DFT results

Within r²SCAN, Y2Pd4Ga3Ge (P-4m2) is found to have an interband ε2 (3 eV) of 7.4 and an interband ε2 (5 eV) of 6.9. Within r²SCAN, tetragonal AlGa2Y2 (No. 127) is found to have an interband ε2 (0.5 eV) of 33, an interband ε2 (0.75 eV) of 34, an interband ε2 (1 eV) of 36, an interband ε2 (1.25 eV) of 26, an interband ε2 (1.5 eV) of 21 and an interband ε2 (2 eV) of 17. monoclinic InPd (No. 12) was studied in r²SCAN, where its interband ε2 (0.5 eV) equals 69, its interband ε2 (0.75 eV) equals 47, its interband ε2 (1 eV) equals 29, its interband ε2 (1.25 eV) equals 20, its interband ε2 (1.5 eV) equals 14 and its interband ε2 (2 eV) equals 9.8. hexagonal Bi2GeTi6 (No. 189) was studied in r²SCAN, where its interband ε2 (0.5 eV) equals 46, its interband ε2 (0.75 eV) equals 46, its interband ε2 (1 eV) equals 38, its interband ε2 (1.25 eV) equals 38, its interband ε2 (1.5 eV) equals 36 and its interband ε2 (2 eV) equals 14. Within r²SCAN, tetragonal AgZnZr4 (No. 123) is found to have an interband ε2 (0.5 eV) of 57, an interband ε2 (0.75 eV) of 40, an interband ε2 (1 eV) of 31, an interband ε2 (1.25 eV) of 30, an interband ε2 (1.5 eV) of 32 and an interband ε2 (2 eV) of 22. Within r²SCAN, Y4GaC2Bi (P-6m2) is found to have an interband ε2 (0.5 eV) of 11, an interband ε2 (0.75 eV) of 12, an interband ε2 (1 eV) of 14, an interband ε2 (1.25 eV) of 19, an interband ε2 (1.5 eV) of 16 and an interband ε2 (2 eV) of 14. Within r²SCAN, Mo6AlSi (Pm-3) is found to have an interband ε2 (0.5 eV) of 60, an interband ε2 (0.75 eV) of 53, an interband ε2 (1 eV) of 42, an interband ε2 (1.25 eV) of 38, an interband ε2 (1.5 eV) of 36 and an interband ε2 (2 eV) of 32. tetragonal CoHf3Ru2 (No. 123) was studied in r²SCAN, where its interband ε2 (3 eV) equals 19 and its interband ε2 (5 eV) equals 14. monoclinic Mg5Ni3 (No. 15) was studied in r²SCAN, where its interband ε2 (0.5 eV) equals 123, its interband ε2 (0.75 eV) equals 57, its interband ε2 (1 eV) equals 40, its interband ε2 (1.25 eV) equals 29, its interband ε2 (1.5 eV) equals 20 and its interband ε2 (2 eV) equals 15. monoclinic Hf4IrRh5 (No. 12) was studied in r²SCAN, where its interband ε2 (0.5 eV) equals 60, its interband ε2 (0.75 eV) equals 46, its interband ε2 (1 eV) equals 38, its interband ε2 (1.25 eV) equals 32, its interband ε2 (1.5 eV) equals 25 and its interband ε2 (2 eV) equals 23. Within r²SCAN, tetragonal CoRhV2 (No. 123) is found to have an interband ε2 (3 eV) of 26 and an interband ε2 (5 eV) of 8.9. PtSnGe (F-43m) was studied in r²SCAN, where its interband ε2 (3 eV) equals 13 and its interband ε2 (5 eV) equals 7.5. orthorhombic Cd2NdPd (No. 63) was studied in r²SCAN, where its interband ε2 (3 eV) equals 11 and its interband ε2 (5 eV) equals 5.6. Within r²SCAN+rVV10, orthorhombic BiLa4NS2 (No. 63) is found to have an interband ε2 (0.5 eV) of 31, an interband ε2 (0.75 eV) of 14, an interband ε2 (1 eV) of 7.6, an interband ε2 (1.25 eV) of 7.3, an interband ε2 (1.5 eV) of 4.9 and an interband ε2 (2 eV) of 5.1. Ag3Sn (I4/mmm) was studied in r²SCAN, where its interband ε2 (3 eV) equals 8.6 and its interband ε2 (5 eV) equals 4.1. Within r²SCAN, orthorhombic Ag5Al4Ba2Ga (No. 38) is found to have an interband ε2 (0.5 eV) of 58, an interband ε2 (0.75 eV) of 45, an interband ε2 (1 eV) of 27, an interband ε2 (1.25 eV) of 24, an interband ε2 (1.5 eV) of 28 and an interband ε2 (2 eV) of 21. orthorhombic AgBa2Pt (No. 38) was studied in r²SCAN, where its interband ε2 (3 eV) equals 9.1 and its interband ε2 (5 eV) equals 3.8. monoclinic Ag4AuPt (No. 12) was studied in r²SCAN, where its interband ε2 (3 eV) equals 8.1 and its interband ε2 (5 eV) equals 4.5. Within r²SCAN, Sc4SiCBi (Cmcm) is found to have an interband ε2 (0.5 eV) of 19, an interband ε2 (0.75 eV) of 19, an interband ε2 (1 eV) of 20, an interband ε2 (1.25 eV) of 14, an interband ε2 (1.5 eV) of 13 and an interband ε2 (2 eV) of 15. monoclinic Ag7Al3Sr2 (No. 10) was studied in r²SCAN, where its interband ε2 (0.5 eV) equals 69, its interband ε2 (0.75 eV) equals 45, its interband ε2 (1 eV) equals 26, its interband ε2 (1.25 eV) equals 19, its interband ε2 (1.5 eV) equals 13 and its interband ε2 (2 eV) equals 7.9. monoclinic In4Sn (No. 12) was studied in r²SCAN, where its interband ε2 (3 eV) equals 5.8 and its interband ε2 (5 eV) equals 1.1. orthorhombic GePtTb (No. 62) was studied in r²SCAN, where its interband ε2 (0.5 eV) equals 28, its interband ε2 (0.75 eV) equals 25, its interband ε2 (1 eV) equals 20, its interband ε2 (1.25 eV) equals 16, its interband ε2 (1.5 eV) equals 18 and its interband ε2 (2 eV) equals 14. Within r²SCAN, tetragonal Au3IrZn4 (No. 123) is found to have an interband ε2 (3 eV) of 9.3 and an interband ε2 (5 eV) of 5.4. hexagonal AuCuMg3Y3Zn (No. 174) was studied in r²SCAN, where its interband ε2 (0.5 eV) equals 69, its interband ε2 (0.75 eV) equals 46, its interband ε2 (1 eV) equals 30, its interband ε2 (1.25 eV) equals 25, its interband ε2 (1.5 eV) equals 24 and its interband ε2 (2 eV) equals 17. Within r²SCAN+rVV10, orthorhombic Bi2LaSb2 (No. 63) is found to have an interband ε2 (0.5 eV) of 78, an interband ε2 (0.75 eV) of 54, an interband ε2 (1 eV) of 37, an interband ε2 (1.25 eV) of 31, an interband ε2 (1.5 eV) of 32 and an interband ε2 (2 eV) of 24. orthorhombic BaGeIn2Mg (No. 44) was studied in r²SCAN, where its interband ε2 (3 eV) equals 17 and its interband ε2 (5 eV) equals 4.8. hexagonal Ir2La3NiZn3 (No. 189) was studied in r²SCAN, where its interband ε2 (3 eV) equals 14 and its interband ε2 (5 eV) equals 7.7. Within r²SCAN+rVV10, Y4BiTe3 (Cmmm) is found to have an interband ε2 (0.5 eV) of 11, an interband ε2 (0.75 eV) of 3.1, an interband ε2 (1 eV) of 2.0, an interband ε2 (1.25 eV) of 1.7, an interband ε2 (1.5 eV) of 1.9 and an interband ε2 (2 eV) of 3.5. Within r²SCAN, cubic MgO12Sr4Ti3 (No. 229) is found to have an interband ε2 (3 eV) of 0.11 and an interband ε2 (5 eV) of 4.8. Mg8Zr (I4/mmm) was studied in r²SCAN, where its interband ε2 (3 eV) equals 8.0 and its interband ε2 (5 eV) equals 1.9. Within r²SCAN, rhombohedral In7Mg2Sr3 (No. 166) is found to have an interband ε2 (3 eV) of 9.4 and an interband ε2 (5 eV) of 3.1. orthorhombic NiSiY (No. 62) was studied in r²SCAN, where its interband ε2 (3 eV) equals 12 and its interband ε2 (5 eV) equals 8.6.